Ho$_3$Cu$_3$Sb$_4$ (space group No. 220); r²SCAN; C$_v$(50 K): 104 J/(mol K); C$_v$(100 K): 189 J/(mol K); C$_v$(200 K): 232 J/(mol K); C$_v$(298 K): 241 J/(mol K); C$_v$(600 K): 247 J/(mol K); C$_v$(1000 K): 249 J/(mol K)
Sr$_2$Au$_3$In (space group No. 69); r²SCAN; hull distance: 56 meV atom⁻¹; cohesive energy: 3.42 eV atom⁻¹; N(E$_F$): 0.59 per eV per atom; γ$_{band}$: 8.40 mJ/(mol K²); mass per unit volume: 9.16 g/cm3; formation energy with SOC: -0.717 eV atom⁻¹